r2SCAN+rVV10 run on Nb2NiSe4S2 (C2/m) finished: reflectivity at 450 nm = 32 %, reflectivity at 550 nm = 38 %, reflectivity at 633 nm = 37 %, reflectivity at 650 nm = 37 %
r2SCAN with spin–orbit coupling run on PbZrS3 (Pnma) finished: intrinsic σ/τ along the a axis at 900 K = 0.00051 ×10¹⁸ per Ω m s, ratio of b-axis electrical conductivity to relaxation time at 900 K without doping = 0.0015 ×10¹⁸ per Ω m s, intrinsic c-axis conductivity normalised by the relaxation time τ at 900 K = 0.00011 ×10¹⁸ per Ω m s
r2SCAN meta-GGA run on Nb5Co (#65) finished: E_f = 0.00 eV/atom
r2SCAN meta-GGA run on Zr3Ni3Bi4 (#220) finished: calculated smallest valence-to-conduction band separation at the same k-point = 0.76 eV, calculated band gap with SOC = 0.45 eV
vdW-DF3-opt1 run on HfMo2N2 (#71) finished: calculated energy gap = 0.00 eV
r2SCAN+rVV10+SOC run on Pb3ZnSTe2Se (#6) finished: mixing energy relative to Pb3ZnSTe3 and Pb3ZnSSe3 in the Amm2 structure = 11.76 meV per atom
r2SCAN meta-GGA run on Mg3PdAu (Cmcm) finished: color coordinate L* = 87, CIELAB red-green coordinate a* = 0.00, b* (CIELAB color) = 2, chroma C* = 2
r2SCANh run on Ba2Sm2ZnNiMnFeO10 (#115) (remark: 4f levels left out) finished: calculated energy gap = 2.49 eV
r2SCAN+U run on Na2AgMnCl5 (#36) finished: average spin moment per Mn atom including induced moments = 5 Bohr magnetons
r2SCAN meta-GGA run on YMgTiS4 (#74) finished: ⟨V_Bader⟩(Y) = 14.0 Å3, ⟨V_Bader⟩(Mg) = 6.7 Å3, ⟨V_Bader⟩(Ti) = 10.2 Å3, ⟨V_Bader⟩(S) = 31.2 Å3
r2SCAN meta-GGA run on Sc6BiSb3As2 (#12) finished: cell volume per atom = 24.0 Å³ per atom
DFT (PBEsol) run on YAu2GaAl (#129) (remark: doubtful: two programs disagree under PBEsol) finished: refractive index at 193 nm = 0.974
r2SCAN with HSE06 band edges run on CuAuGa2O4 (P-6m2), interstitial H finished: zero-phonon energy for hole capture at a centre of charge 0 = 0.77 eV, relaxation energy for hole capture in charge state 0 = 0.34 eV, luminescence band maximum for radiative capture of a hole by the defect with charge 0 = 0.42 eV, spectral width of the emission at T = 300 K (h⁺ capture, initial q = 0) = 0.34 eV
DFT-LDA run on IrRh3 (#47) finished: calculated energy gap = 0.00 eV
HSE06 hybrid DFT run on WSi (#129), uniaxially strained by -1% along [100] finished: wavenumber of the lowest-lying optical phonon at the Brillouin zone centre (negative if imaginary) = 176.2 1/cm
DFT (PBEsol) run on weberite-type La3TaO7 finished: wavenumber of the lowest-lying optical phonon at the Brillouin zone centre (negative if imaginary) = -31.04 1/cm, orientationally averaged electronic relative permittivity εr,∞ = 4.918, long-wavelength refractive index n∞ averaged over polarisation directions = 2.218
r2SCAN+rVV10 run on In3P (R-3m) finished: shear modulus = 28.8 GPa, modulus of elasticity = 73.1 GPa, Poisson's ratio = 0.27, ρ = 6.46 g/cc, inverse volume compressibility = 52.5 GPa, A^U = 0.64
r2SCAN meta-GGA run on TbErAg2S4 (#35) finished: hole mass parallel to the c-axis = 0.71 m_e, hole effective mass along the b axis = 0.71 m_e, effective mass of holes in the a direction = 0.72 m_e
r2SCAN with spin–orbit coupling run on BaPdTe (#109), electron carriers (remark: The undoped crystal's own electrons and holes change the coefficient by 10 μV/K or more up to 10¹⁸ per cm³ at 600 K and up to 10¹⁹ at 900 K, and the second set's often at heavier doping and lower temperature too. Those values, of which some even have their sign reversed, hang on the gap, and on giving electrons and holes the same relaxation time. r2SCAN usually makes a gap too narrow. HSE06 gives these bands a gap of 1.08 eV) finished: thermopower S with 1e+18 carriers/cm³ at 600 K = -463 μV/K, thermopower S with 1e+19 carriers/cm³ at 600 K = -500 μV/K, thermopower S with 1e+20 carriers/cm³ at 600 K = -325 μV/K, thermopower S with 1e+21 carriers/cm³ at 600 K = -164 μV/K
G₀W₀@r2SCAN, with the vacuum from r2SCAN run on LaGaO3 (#221), (110)-oriented surface (remark: the crystal distorts in a learned potential) finished: EA (G0W0, most stable surface) = 2.63 eV, ionisation energy of the most stable surface (G₀W₀) = 7.67 eV
r2SCAN+rVV10 run on spinel CdCr2Se4 finished: ρ = 5.67 g/cc, energy above the lowest-energy combination of other phases = -27 meV per atom, cohesive energy = 3.62 eV/atom [experiment: density 5.702 g/cm³ (spinel, X-ray density)]
optB86b-vdW run on Sb2Te2S (#166) finished: E_exf per unit area = 23.2 meV/Å^2, monolayer ionization potential = 5.132 eV, isolated-layer net areal moment density m/A = 0 μB per nm², calculated smallest direct bandgap minus fundamental bandgap of an isolated layer = 0.27 eV, calculated Eg(monolayer) − Eg(bulk) = 0.76 eV
PET-OMAD-S (machine-learned potential) run on Hf2VMo2 (#166), uniaxially strained by +2.4% along [11-20] finished: wavenumber of the lowest-lying optical phonon at the Brillouin zone centre (negative if imaginary) = 121.4 1/cm
r2SCAN+rVV10 run on α-PtO2 (#186) finished: ⟨q_Bader⟩(Pt) = 1.60 e, ⟨q_Bader⟩(O) = -0.80 e